* BCo18Ge17 (Imm2, #44): r²SCAN magnetic moment 0.00 μB/formula unit
* F2Li2O4PV (Pc, #7): r²SCAN+U (remark: the magnetic order is undecided) net magnetisation per formula unit 2.0 μB
* CRuW2 (Amm2, #38): r²SCAN net magnetic moment 0.00 μB/formula unit
* InMg5 (R32, #155): r²SCAN net magnetic moment 0.00 μB/formula unit
* NiO6Pb2V (C2/m, #12): PBE+U magnetic moment 0.00 μB per formula unit
* columbite-type CdNb2O6: r²SCAN net moment 0.00 μB/formula unit
* HfO8VZr2 (Amm2, #38): PBEsol (remark: another spin order may be lower) total spin moment 1.00 μB/formula unit
* B4Os4Pb (P42/n, #86): PBE magnetic moment 0.00 μB per formula unit
* SrThV2O8 (I-4): r²SCAN+U total magnetic moment per formula unit 0.00 μB
* InNaSe2 (R-3m, #166): r²SCAN magnetic moment 0.00 μB/formula unit
* Ca4DyO5 (P63/mmc, #194): r²SCAN (remark: 4f moments left out) magnetic moment per formula unit 0.00 μB
* CaF4Pd (P21/c, #14): r²SCAN net moment per formula unit 0.00 μB